* Fe4VHf3 (space group P4/mmm, #123): GGA-PBEsol total magnetic moment 0.98 μB/formula unit
* FeV2TeO5 (space group Cm): r2SCAN+rVV10 (remark: another spin order may be lower) net magnetic moment per f.u. 5.91 μ_B
* chenite (Pb4CuS2O14H6): r2SCAN+rVV10 (remark: the magnetic order is undecided) total magnetic moment 1.00 μB per formula unit
* Ti3CuO (space group Cmcm): r²SCAN magnetic moment 0.00 μB per formula unit
* InAuGd (space group P-62m, #189): r²SCAN (remark: other calculations of this phase find no net moment) net moment per formula unit 7.24 μB
* L12 Ni3Fe (space group Pm-3m): GGA-PBE total magnetic moment 4.78 μB/formula unit
* huntite-type erbium iron borate (space group R32, #155): r2SCAN+U (remark: 4f moments left out) net magnetic moment 0.00 μB per formula unit
* Pb4PtIr3O14 (space group R-3m): r²SCAN total spin moment 0.00 μB per formula unit
* TiPt2Cd (space group I4/mmm): r²SCAN total spin moment 0.00 μB per formula unit
* HgMgS2 (space group P-4m2, #115): r²SCAN total spin moment 0.00 μB per formula unit
* TaTlF6 (space group R-3, #148): r2SCAN+rVV10 total spin moment per formula unit 0.00 μB
* Sn2VS6 (space group P-3m1, #164): LDA (remark: another spin order may be lower) total magnetic moment 1.03 μB per formula unit
* KNbS2 (space group P63/mmc): r²SCAN net magnetic moment 0.00 μB per formula unit
* ScU2 (space group P6/mmm, #191): r²SCAN total magnetic moment 0.00 μB per formula unit
* NiMnYC2 (space group I-4m2, #119): r²SCAN magnetic moment per formula unit 0.00 μB
* AgHgBr3 (space group Cm): r2SCAN+rVV10 net moment 0.00 μB/formula unit
* manganese diiodide (MnI2) (space group C2/m, #12): HSEsol magnetic moment per formula unit 0.00 μB
* TiV3O8 (space group P2/m): LDA (remark: another spin order may be lower) magnetic moment 3.00 μB/formula unit
* GdRbO2 (space group R-3m, #166): MS1 (remark: other calculations of this phase find no net moment) total spin moment per formula unit 7.0 μB
* Cu2SmKAs2 (space group P63/mmc, #194): r²SCAN (remark: 4f moments left out) magnetic moment 0.00 μB/formula unit
* Ge3S5 (space group R-3m): r2SCAN+rVV10 magnetic moment 0.00 μB per formula unit
* CsTaSe3 (space group Cmc21): r²SCAN total magnetic moment 0.00 μB per formula unit
* Fe2KAsS2 (space group Cmcm, #63): r²SCAN net magnetic moment 0.00 μB/formula unit
* NaKSiH6 (space group F-43m, #216): r²SCAN total magnetic moment per formula unit 0.00 μB
* LaYV2O6 (space group P4/mmm): r²SCAN (remark: not the ground state; doubtful) net magnetic moment 4.00 μB per formula unit
* RuLiF5 (space group C2/c, #15): r²SCAN total magnetic moment 0.00 μB/formula unit
* Sn2Ni2PbO7 (space group I4/mmm, #139): HSE (remark: not the ground state) total magnetic moment per formula unit 4.00 μB
* IrAc3C4 (space group C2/m, #12): r2SCAN+rVV10 total spin moment 0.00 μB/formula unit
* Mg4P2Te (space group I-4m2, #119): HSE net moment per formula unit 0.00 μB
* LiH6AsO6 (space group P3, #143): GGA-PBEsol net moment 0.00 μB/formula unit
* K6Si2O7 (space group P21/c, #14): r2SCAN+rVV10 net moment 0.00 μB/formula unit
* LiBiO3 (space group R-3): r²SCAN net moment 0.00 μB/formula unit